Computed values

With DFT (r2SCAN), we obtain for Fe$_{2}$Nb$_{4}$N [Fd-3m] a cell volume of 1596 Å³ and a number of atoms in the cell of 112.

Calculations on β-AgI [P63mc] with DFT (PBEsol) yield a cell volume V (4 atoms) of 134.3 Å³.

With MACE-MPA-0 (machine-learned potential), we obtain for B1 terbium monotelluride a unit cell volume of 235.8 Å³ and a number of atoms in the cell of 8.

Calculations on Cu$_{2}$Ir$_{4}$TiZr [P4/mmm] with DFT (PBEsol) yield a unit cell volume of 226.3 Å³ and a number of atoms in the cell of 16.

Calculations on Ac2BiAs [P4/mmm] with DFT (r2SCAN) yield a unit-cell volume of 149.6 Å³, a number of formula units Z of 1 and a volume per atom of 37.39 Å³.

Calculations on Zn$_{2}$MgO$_{3}$ [P-3m1] with vdW-DF-cx yield a cell volume V (12 atoms) of 117.3 Å³ and a volume per atom of 9.774 Å³.

With DFT (PBEsol), we obtain for InCdCa$_{2}$ [Fm-3m] a cell volume (16 atoms) of 432.8 Å³ and a volume per atom of 27.05 Å³.

With DFT (r2SCAN), we obtain for AgRuCoScSr [P3m1] a unit cell volume (20 atoms) of 440.2 Å³.

Calculations on LiBO2 [P212121] with DFT (r2SCAN) yield a unit cell volume of 150.7 Å³ and a number of atoms in the cell of 16.

With SCAN+rVV10, we obtain for Pb$_{2}$SeS [P-4m2] a unit-cell volume of 148.3 Å³, a number of formula units Z of 1 and a volume per atom of 37.08 Å³.

With DFT (PBE), we obtain for SiGe [P3m1] a cell volume (8 atoms) of 176.7 Å³ and a volume per atom of 22.09 Å³.

Calculations on HfScB [P-3m1] with DFT (r2SCAN) yield a unit cell volume (6 atoms) of 101.7 Å³.

Calculations on Ga$_{4}$NiRbAs$_{2}$ [R-3m] with DFT (r2SCAN) yield a cell volume (hexagonal axes) of 506.9 Å³ and a number of formula units Z of 3.

With DFT (PBEsol), we obtain for Cd$_{3}$Pd$_{4}$ [R-3] a unit cell volume (hexagonal axes) of 681.4 Å³, a number of atoms in the cell of 42 and a volume per atom of 16.22 Å³.

Calculations on VNb$_{2}$O$_{6}$ [P4$_{2}$/mnm] with DFT (r2SCAN) yield a unit cell volume of 205.7 Å³ and a number of atoms in the cell of 18.

With MACE-MPA-0 (machine-learned potential), we obtain for V$_{9}$Te$_{2}$Se$_{6}$ [P1] a volume of the conventional unit cell of 312.0 Å³ and a number of atoms in the cell of 17.

With DFT (r2SCAN), we obtain for InCuCdMgSe$_{4}$ [Cm] a unit cell volume (16 atoms) of 416.8 Å³.

With rev-vdW-DF2, we obtain for Sn$_{3}$S$_{4}$SeTe [P3m1] a conventional cell volume of 224.3 Å³, a number of atoms in the cell of 9 and a volume per atom of 24.92 Å³.

With DFT (r2SCAN), we obtain for RhZrAs [Pnma] a volume of the conventional unit cell (Z = 4) of 198.1 Å³.

Calculations on Cu$_{3}$PbTeO$_{7}$ [Pnma] with DFT (r2SCAN) yield a unit-cell volume of 589.0 Å³, a number of atoms in the cell of 48 and a volume per atom of 12.27 Å³.

Calculations on CuTl$_{2}$NaSiTe$_{4}$ [Ima2] with r²SCAN+rVV10 yield a unit-cell volume of 1119 Å³ and a number of formula units Z of 4.

With DFT (LDA), we obtain for PdCoGeSi [P4mm] a unit-cell volume (4 atoms) of 51.76 Å³ and a volume per atom of 12.94 Å³.

With DFT (PBEsol), we obtain for RuNbN$_{2}$ [P-6] a unit cell volume (Z = 3) of 129.3 Å³.

With r²SCAN+U, we obtain for ScMnBi$_{2}$O$_{6}$ [C2/c] a conventional cell volume (40 atoms) of 523.2 Å³.